Calculated properties

compound & symmetry & method & result \\
\hline
Rb$_2$Nd(NO$_3$)$_5$·4H$_2$O & Cc, no. 9 & DFT (r2SCAN) & number of electrons in occupied 4p states per Rb atom 6.0; occupied Rb 4p band center relative to the valence band maximum -8.02 eV; number of electrons in occupied 5d states per Nd atom 1.1; occupied Nd 5d band center relative to the valence band maximum -3.58 eV; number of electrons in occupied 2p states per N atom 1.8; occupied N 2p band center relative to the valence band maximum -7.51 eV \\
Pd$_8$GeAs$_2$ & C2/m, no. 12 & DFT (r2SCAN) & number of electrons in occupied 4s states per As atom 1.6; mean energy of the filled arsenic 4s states measured from the Fermi level -12.18 eV; number of electrons in occupied 4p states per As atom 3.4; mean energy of the filled arsenic 4p states measured from the Fermi level -5.04 eV \\
Ti9ZnBi2 & P4/mmm & DFT (r2SCAN) & number of electrons in occupied 3d states per Ti atom 3.0; mean energy of the filled titanium 3d states measured from the Fermi level -1.28 eV; number of electrons in occupied 3d states per Zn atom 9.9; mean energy of the filled zinc 3d states measured from the Fermi level -7.02 eV; number of electrons in occupied 6s states per Bi atom 1.6; mean energy of the filled bismuth 6s states measured from the Fermi level -12.21 eV \\
Zr$_2$Ti$_2$GeSi & P4mm, no. 99 & DFT (r2SCAN) & number of electrons in occupied 4d states per Zr atom 3.1; mean energy of the filled zirconium 4d states measured from the Fermi level -1.76 eV; number of electrons in occupied 3d states per Ti atom 2.9; mean energy of the filled titanium 3d states measured from the Fermi level -1.54 eV; number of electrons in occupied 4s states per Ge atom 1.3; mean energy of the filled germanium 4s states measured from the Fermi level -8.95 eV \\
RhSe$_4$ & P2$_1$/c, no. 14 & r2SCAN+rVV10 & number of electrons in occupied 4d states per Rh atom 8.0; mean energy of the filled rhodium 4d states measured from the Fermi level -2.91 eV; number of electrons in occupied 4p states per Se atom 4.1; mean energy of the filled selenium 4p states measured from the Fermi level -3.28 eV \\
Ca$_2$Rh$_5$Si$_4$ & Fmmm, no. 69 & DFT (r2SCAN) & number of electrons in occupied 4d states per Rh atom 8.5; mean energy of the filled rhodium 4d states measured from the Fermi level -3.22 eV; number of electrons in occupied 3p states per Si atom 2.8; mean energy of the filled silicon 3p states measured from the Fermi level -4.07 eV \\
ScHf2Co & Pnma & DFT (r2SCAN) & number of electrons in occupied 3d states per Sc atom 1.8; mean energy of the filled scandium 3d states measured from the Fermi level -1.53 eV; number of electrons in occupied 5d states per Hf atom 3.1; mean energy of the filled hafnium 5d states measured from the Fermi level -1.83 eV; number of electrons in occupied 3d states per Co atom 7.9; mean energy of the filled cobalt 3d states measured from the Fermi level -2.04 eV \\
La$_4$NiO$_8$ & Cmmm, no. 65 & r2SCAN+U & number of electrons in occupied 5d states per La atom 1.1; occupied La 5d band center relative to the valence band maximum -2.43 eV; number of electrons in occupied 4f states per La atom 0.2; occupied La 4f band center relative to the valence band maximum -1.63 eV; number of electrons in occupied 3d states per Ni atom 8.0; occupied Ni 3d band center relative to the valence band maximum -3.98 eV \\
Mg3Rh5B2 & P4/mbm & DFT (r2SCAN) & number of electrons in occupied 4d states per Rh atom 8.5; mean energy of the filled rhodium 4d states measured from the Fermi level -2.58 eV; number of electrons in occupied 2p states per B atom 2.4; mean energy of the filled boron 2p states measured from the Fermi level -4.51 eV \\
Mn$_3$CrS$_8$ & R$\bar{3}$m, no. 166 & r2SCAN+rVV10 & number of electrons in occupied 3d states per Mn atom 5.3; mean energy of the filled manganese 3d states measured from the Fermi level -3.36 eV; number of electrons in occupied 3d states per Cr atom 4.8; mean energy of the filled chromium 3d states measured from the Fermi level -2.18 eV; number of electrons in occupied 3p states per S atom 4.5; mean energy of the filled sulfur 3p states measured from the Fermi level -3.03 eV \\
Fe$_6$CoGe & P4/mmm, no. 123 & DFT (r2SCAN) & number of electrons in occupied 3d states per Fe atom 6.8; mean energy of the filled iron 3d states measured from the Fermi level -2.77 eV; number of electrons in occupied 3d states per Co atom 7.7; mean energy of the filled cobalt 3d states measured from the Fermi level -2.95 eV; number of electrons in occupied 4s states per Ge atom 1.5; mean energy of the filled germanium 4s states measured from the Fermi level -10.02 eV \\
HfTiZn$_4$ & Pmmm, no. 47 & DFT (r2SCAN) & number of electrons in occupied 5d states per Hf atom 3.8; mean energy of the filled hafnium 5d states measured from the Fermi level -2.09 eV; number of electrons in occupied 3d states per Ti atom 3.2; mean energy of the filled titanium 3d states measured from the Fermi level -1.35 eV; number of electrons in occupied 3d states per Zn atom 9.9; mean energy of the filled zinc 3d states measured from the Fermi level -7.36 eV \\
LaTi$_3$O$_7$ & P2$_1$/m, no. 11 & r2SCAN+U & number of electrons in occupied 5d states per La atom 1.0; occupied La 5d band center relative to the valence band maximum -5.17 eV; number of electrons in occupied 4f states per La atom 0.2; occupied La 4f band center relative to the valence band maximum -4.15 eV; number of electrons in occupied 3d states per Ti atom 2.0; occupied Ti 3d band center relative to the valence band maximum -5.22 eV \\
CaCuSb & P$\bar{6}$m2, no. 187 & DFT (r2SCAN) & number of electrons in occupied 3d states per Cu atom 9.8; mean energy of the filled copper 3d states measured from the Fermi level -3.40 eV; number of electrons in occupied 5s states per Sb atom 1.7; mean energy of the filled antimony 5s states measured from the Fermi level -10.09 eV; number of electrons in occupied 5p states per Sb atom 4.7; mean energy of the filled antimony 5p states measured from the Fermi level -3.09 eV \\
ZrPtIn$_5$ & P4/mmm, no. 123 & DFT (r2SCAN) & number of electrons in occupied 4d states per Zr atom 3.2; mean energy of the filled zirconium 4d states measured from the Fermi level -2.35 eV; number of electrons in occupied 5d states per Pt atom 9.0; mean energy of the filled platinum 5d states measured from the Fermi level -4.10 eV; number of electrons in occupied 5s states per In atom 1.1; mean energy of the filled indium 5s states measured from the Fermi level -6.34 eV \\
Na$_2$GaRhO$_4$ & P2/m, no. 10 & DFT (r2SCAN) & number of electrons in occupied 4s states per Ga atom 0.6; occupied Ga 4s band center relative to the valence band maximum -6.50 eV; number of electrons in occupied 4p states per Ga atom 0.7; occupied Ga 4p band center relative to the valence band maximum -5.06 eV; number of electrons in occupied 4d states per Rh atom 7.4; occupied Rh 4d band center relative to the valence band maximum -2.17 eV \\
vacancy-ordered double perovskite Rb2PdCl6 & Fm-3m & r2SCAN+rVV10 & number of electrons in occupied 4p states per Rb atom 6.0; occupied Rb 4p band center relative to the valence band maximum -8.32 eV; number of electrons in occupied 4d states per Pd atom 8.2; occupied Pd 4d band center relative to the valence band maximum -3.40 eV; number of electrons in occupied 3p states per Cl atom 5.4; occupied Cl 3p band center relative to the valence band maximum -1.43 eV \\
C$_4$H$_{16}$Cl$_2$N$_2$O$_{10}$ & P2$_1$/c, no. 14 & r2SCAN+rVV10 & number of electrons in occupied 2p states per N atom 3.6; occupied N 2p band center relative to the valence band maximum -6.28 eV; number of electrons in occupied 3p states per Cl atom 1.4; occupied Cl 3p band center relative to the valence band maximum -7.00 eV \\
Sc$_2$IrGe$_3$ & Cm, no. 8 & DFT (r2SCAN) & number of electrons in occupied 3d states per Sc atom 1.9; mean energy of the filled scandium 3d states measured from the Fermi level -2.12 eV; number of electrons in occupied 5d states per Ir atom 8.1; mean energy of the filled iridium 5d states measured from the Fermi level -3.30 eV; number of electrons in occupied 4s states per Ge atom 1.4; mean energy of the filled germanium 4s states measured from the Fermi level -9.15 eV \\
LuSc$_3$(BO$_3$)$_4$ & P$\bar{1}$, no. 2 & DFT (r2SCAN) & number of electrons in occupied 5d states per Lu atom 1.1; occupied Lu 5d band center relative to the valence band maximum -3.30 eV; number of electrons in occupied 4f states per Lu atom 14; occupied Lu 4f band center relative to the valence band maximum -1.59 eV; number of electrons in occupied 3d states per Sc atom 1.1; occupied Sc 3d band center relative to the valence band maximum -3.03 eV \\
KAgHfSeS$_2$ & P2$_1$/m, no. 11 & DFT (r2SCAN) & number of electrons in occupied 3p states per K atom 6.0; occupied K 3p band center relative to the valence band maximum -14.33 eV; number of electrons in occupied 4d states per Ag atom 9.8; occupied Ag 4d band center relative to the valence band maximum -4.50 eV; number of electrons in occupied 5d states per Hf atom 2.6; number of electrons in occupied 4p states per Se atom 4.8 \\
Pd9InGa2 & P4/mmm & DFT (r2SCAN) & number of electrons in occupied 4s states per Ga atom 1.2; mean energy of the filled gallium 4s states measured from the Fermi level -6.47 eV; number of electrons in occupied 4p states per Ga atom 1.9; mean energy of the filled gallium 4p states measured from the Fermi level -3.83 eV \\
C$_{18}$H$_{12}$ & C2/c, no. 15 & r2SCAN+rVV10 & number of electrons in occupied 2p states per C atom 3.1; occupied C 2p band center relative to the valence band maximum -5.57 eV; number of electrons in occupied 1s states per H atom 0.7; occupied H 1s band center relative to the valence band maximum -6.16 eV \\
MgPt$_3$In$_2$ & P2/m, no. 10 & DFT (r2SCAN) & number of electrons in occupied 5d states per Pt atom 9.2; mean energy of the filled platinum 5d states measured from the Fermi level -3.48 eV; number of electrons in occupied 5s states per In atom 1.1; mean energy of the filled indium 5s states measured from the Fermi level -7.06 eV; number of electrons in occupied 5p states per In atom 2.3; mean energy of the filled indium 5p states measured from the Fermi level -4.52 eV \\